{"formula": "Ge2 Se2 Ti1 Zr1", "sg": "P4mm, no. 99", "xc": "DFT (PBEsol)", "unit cell volume [Å³]": 105.8, "number of formula units Z": 1, "volume per atom [Å³]": 17.64}
{"formula": "In1 O3 Sc1", "sg": "R32, no. 155", "xc": "SevenNet-l3i5 (machine-learned potential)", "unit cell volume (hexagonal axes) [Å³]": 378.8, "number of atoms in the cell": 30, "volume per atom [Å³]": 12.63}
{"formula": "K1 Na1 Se1", "sg": "F-43m, no. 216", "xc": "DFT-LDA", "unit cell volume (12 atoms) [Å³]": 358.4}
{"formula": "Au5 Cu1 Ge1", "sg": "C2/c, no. 15", "xc": "r2SCAN meta-GGA", "unit cell volume (Z = 4) [Å³]": 488.9, "volume per atom [Å³]": 17.46}
{"formula": "Al2 Ga2 N1 P3", "sg": "I-42m, no. 121", "xc": "DFT-LDA", "unit cell volume (32 atoms) [Å³]": 546.4}
{"formula": "EuNp4N5", "sg": "R-3m", "xc": "r2SCAN meta-GGA", "unit cell volume (hexagonal axes, Z = 3) [Å³]": 463.5}
{"formula": "Ca1 Lu2 Ru1", "sg": "P4/mmm, no. 123", "xc": "LAK", "unit cell volume (4 atoms) [Å³]": 110.6, "volume per atom [Å³]": 27.66}
{"formula": "Cs1 H4 K1 Pd1", "sg": "I-4m2, no. 119", "xc": "r2SCAN meta-GGA", "unit cell volume [Å³]": 310.2, "number of atoms in the cell": 14}
{"formula": "Ge1 O8 Zr3", "sg": "Pmm2, no. 25", "xc": "MACE-MPA-0 (machine-learned potential)", "unit cell volume (12 atoms) [Å³]": 138.4, "volume per atom [Å³]": 11.53}
{"formula": "Mn4 Nb1 Ti3", "sg": "Pmmm, no. 47", "xc": "DFT (PBEsol)", "unit cell volume [Å³]": 103.8, "number of formula units Z": 1}
{"formula": "Au1 Cl1 Cs2", "sg": "Fm-3m, no. 225", "xc": "r2SCAN meta-GGA", "unit cell volume (16 atoms) [Å³]": 603.1}
{"formula": "Ni1 Pd1 Pt1", "sg": "Imm2, no. 44", "xc": "DFT (PBE)", "unit cell volume (Z = 2) [Å³]": 84.84, "volume per atom [Å³]": 14.14}
{"formula": "CaPdPtGa2", "sg": "I-4m2", "xc": "r2SCAN meta-GGA", "unit cell volume [Å³]": 186.0, "number of atoms in the cell": 10}
{"formula": "Au1 Bi1 Te2", "sg": "P3m1, no. 156", "xc": "PET-OMat-S (machine-learned potential)", "unit cell volume [Å³]": 151.3, "number of atoms in the cell": 4, "volume per atom [Å³]": 37.83}
{"formula": "Al1 C1 Ti2", "sg": "R3m, no. 160", "xc": "DFT (PBEsol)", "unit cell volume (hexagonal axes, 12 atoms) [Å³]": 163.5}
{"formula": "As1 Ga1 La2 Ni2", "sg": "Imm2, no. 44", "xc": "DFT (PBEsol)", "unit cell volume [Å³]": 244.3, "number of formula units Z": 2, "volume per atom [Å³]": 20.36}
{"formula": "CuBC4N4", "sg": "P-43m", "xc": "r2SCAN+rVV10", "unit cell volume (10 atoms) [Å³]": 154.9}
{"formula": "cadmium tin phosphide (CdSnP2)", "sg": "R3m, no. 160", "xc": "MACE-MPA-0 (machine-learned potential)", "unit cell volume (hexagonal axes) [Å³]": 318.0, "number of atoms in the cell": 12}
{"formula": "Pd7 Se2", "sg": "P21/c, no. 14", "xc": "DFT (PBEsol)", "unit cell volume (Z = 2) [Å³]": 275.9}
{"formula": "Hf1 N2 Nb1", "sg": "Cm, no. 8", "xc": "PET-OMAD-S (machine-learned potential)", "unit cell volume (24 atoms) [Å³]": 263.0, "volume per atom [Å³]": 10.96}
{"formula": "Pt3 Rh6 Se16", "sg": "P2/m, no. 10", "xc": "r2SCAN+rVV10", "unit cell volume (25 atoms) [Å³]": 500.3, "volume per atom [Å³]": 20.01}
{"formula": "magnesium titanate (MgTiO3)", "sg": "P4mm, no. 99", "xc": "MACE-MPA-0 (machine-learned potential)", "unit cell volume (Z = 1) [Å³]": 65.61}
{"formula": "Hg1 Mg2 Se1 Te4 Zn2", "sg": "Cm, no. 8", "xc": "DFT (PBEsol)", "unit cell volume [Å³]": 1203, "number of atoms in the cell": 40}
{"formula": "Ge1 Ti1 Zr1", "sg": "I4/mmm, no. 139", "xc": "HSE06 hybrid DFT", "unit cell volume (12 atoms) [Å³]": 215.4}
{"formula": "ε-tantalum nitride", "sg": "P-62m, no. 189", "xc": "PET-OMat-S (machine-learned potential)", "unit cell volume [Å³]": 69.36, "number of atoms in the cell": 6, "volume per atom [Å³]": 11.56}
{"formula": "C7 Ge1", "sg": "P-43m, no. 215", "xc": "MACE-MPA-0 (machine-learned potential)", "unit cell volume (Z = 1) [Å³]": 56.72}
{"formula": "hexagonal InFeO3", "xc": "DFT (PBEsol)", "remark": "not the ground state; doubtful", "unit cell volume (Z = 2) [Å³]": 111.2}
{"formula": "nickel metasilicate (NiSiO3)", "sg": "R-3, no. 148", "xc": "r2SCAN meta-GGA", "unit cell volume (hexagonal axes) [Å³]": 261.0, "number of atoms in the cell": 30}
{"formula": "rock-salt lead sulfide", "xc": "DFT (PBEsol)", "unit cell volume [Å³]": 206.2, "number of atoms in the cell": 8}
{"formula": "La2 Ni3 P4", "sg": "P-4m2, no. 115", "xc": "DFT (PBEsol)", "unit cell volume (Z = 1) [Å³]": 145.5}
{"formula": "C2H3CuN4S", "sg": "P21/c, no. 14", "xc": "r2SCAN+rVV10", "unit cell volume [Å³]": 464.2, "number of atoms in the cell": 44, "volume per atom [Å³]": 10.55}
{"formula": "delta-cesium lead iodide", "sg": "Pnma, no. 62", "xc": "rev-vdW-DF2", "unit cell volume (20 atoms) [Å³]": 892.0, "volume per atom [Å³]": 44.60}